Crystal  Space group  Case  Theory  Result
tetragonal Ti$_{2}$NbRu$_{3}$  P4/mmm  -  PBEsol  average DOS within approximately ±0.2 eV of the Fermi level 0.542 states/eV per atom; G$_{VRH}$ 101.0 GPa; Hill Young's modulus E$_{H}$ 266.1 GPa; elastic stiffness c11 405.3 GPa; elastic stiffness c12 143.5 GPa; elastic stiffness c13 175.4 GPa
tetragonal RuCuAl$_{4}$  I422  -  PBEsol  average DOS within approximately ±0.2 eV of the Fermi level 0.494 states/eV per atom; polarization-averaged intraband plasma energy 5.775 eV; intraband plasma energy for polarisation parallel to the basal plane 6.380 eV; Drude ħω_p (c-axis component) 4.317 eV; bulk resistivity × MFP, directional mean 9.654 10⁻¹⁶ Ω m²; ab-plane ρ × λ 8.016 10⁻¹⁶ Ω m²
L12 scandium trialuminide  -  -  WC  average DOS within approximately ±0.2 eV of the Fermi level 0.327 states/eV per atom; Fermi velocity averaged over the Fermi surface 7.169 10⁵ m/s
hexagonal ScAuSn  P6$_{3}$/mmc  keeping the LiAuSn lattice  PBEsol  average DOS within approximately ±0.2 eV of the Fermi level 0.776 states/eV per atom